SnSrP [P4/nmm] by RPBE+D3 -> volume 29.4 Å³/atom
BiBrCl2 [Immm] by r2SCAN+D4 -> mean electron mass 0.18 m_e